Computed values

DFT (r2SCAN) predicts that LaAg2Au2 [I4/mmm] has a Re(ε) at 633 nm of -4.9 and a dielectric loss factor ε″ at 633 nm wavelength of 13.
DFT (r2SCAN) predicts that the YC2/ZnO (000-1) metal-semiconductor junction has an interfacial energy of -2.94 J m-2.
r2SCAN with HSE06 band edges gives Sr vacancy in SrAl4O7 [C2/c] (in the growth that favours it most) (remark: further charges may be stable) a defect formation energy E^f for a mid-gap Fermi level of 2.34 eV.
DFT (r2SCAN) predicts that cubic AlFeMnPt [F-43m] has a Mn 3d electron count per atom (filled states) of 5.6, a mean energy of the filled manganese 3d states measured from the Fermi level of -2.78 eV, a Fe 3d electron count per atom (filled states) of 6.9, a mean energy of the filled iron 3d states measured from the Fermi level of -2.04 eV, a Pt 5d electron count per atom (filled states) of 9.0 and a mean energy of the filled platinum 5d states measured from the Fermi level of -4.31 eV.
r2SCAN+rVV10 gives BaMg2P2 (10-11) (P-3m1) on a BeO (10-10) (P6_3mc) substrate an interface separation energy of 0.611 J m-2, a shortest film–substrate distance of 2.23 Å and an interfacial dipole of -0.199 eV.
HSE06 with spin–orbit coupling predicts that hexagonal Rh9Si2Sn3Y3 [P-62m] has a ratio of a-axis electrical conductivity to relaxation time at 300 K without doping of 37 ×10¹⁸ per Ω m s, a ratio of a-axis electrical conductivity to relaxation time at 600 K without doping of 39 ×10¹⁸ per Ω m s, a ratio of a-axis electrical conductivity to relaxation time at 900 K without doping of 42 ×10¹⁸ per Ω m s, an undoped electrical conductivity over relaxation time along the c axis at 300 K of 330 ×10¹⁸ per Ω m s, an undoped electrical conductivity over relaxation time along the c axis at 600 K of 340 ×10¹⁸ per Ω m s and an undoped electrical conductivity over relaxation time along the c axis at 900 K of 350 ×10¹⁸ per Ω m s.
DFT (r2SCAN) predicts that cubic Ba2GaO6Sb [Fm-3m] has a Ba phonon band center of 126 cm-1, a Ga phonon band center of 199 cm-1, a Sb phonon band center of 242 cm-1 and an O phonon band center of 387 cm-1.
DFT (r2SCAN) gives orthorhombic CuPbS3Sc [Cmcm] an a-axis hole mass mh,a of 0.57 mₑ, a hole effective mass along the c axis of 1.7 mₑ and a hole effective mass along the b axis of 3.6 mₑ.
r2SCAN+rVV10 gives orthorhombic BaCeRb2S4 [Imma] a ⟨q_Bader⟩(Rb) of 0.80 e, a ⟨q_Bader⟩(Ba) of 1.45 e, a ⟨q_Bader⟩(Ce) of 1.98 e and a ⟨q_Bader⟩(S) of -1.26 e.
DFT (r2SCAN) gives CdTcO4Cl [C2/m] an effective mass of electrons of 4.60 mₑ.
DFT (r2SCAN) predicts that dilute-limit Sc incorporation in orthorhombic Ge2Zr [Cmcm] (remark: it replaces Zr) has a solution enthalpy at the solid solubility limit of -0.18 eV and a solute relaxation volume of -0.6 Å³ per solute atom.
DFT (r2SCAN) gives Sn-119 Moessbauer spectrometry of cubic InSn4Sr [F-43m] a Sn Mössbauer isomer shift with respect to CaSnO3 or SnO2 of 2.57 mm/s, a Sn Mössbauer ΔEQ of -0.43 mm/s, a principal EFG component Vzz at the Sn site of 5.18 ×10²¹ V/m² and an asymmetry parameter of the electric field gradient at Sn of 0.00.
DFT (r2SCAN) gives rhombohedral Bi2O6SrZr [R-3] a lowest ω_opt(Γ) (< 0 if imaginary) of 65.75 cm-1, a direction-averaged optical dielectric constant of 4.715, a long-wavelength refractive index n∞ averaged over polarisation directions of 2.171 and a signed birefringence (nε − nω) of -0.008.
r2SCAN+rVV10 predicts that hexagonal BaZrSe3 [P63/mmc] has a magnetic moment of 0.00 μ_B/atom.
DFT (r2SCAN) predicts that tetragonal CoFeSi2Y2 [P-4m2] has a ratio of absorption cross-section to particle volume for a small sphere suspended in water at wavelengths of 400 to 700 nm of 20 μm²/μm³ and a ratio of absorption cross-section to particle volume for a small sphere suspended in water at wavelengths of 700 to 1350 nm of 7.1 μm²/μm³.
DFT (PBEsol) gives monoclinic Cs2Pb2Se4Sr [C2/m] (-1.5% biaxial strain in the (001) plane, other dimensions held) a lowest ω_opt(Γ) (< 0 if imaginary) of 30.32 cm-1.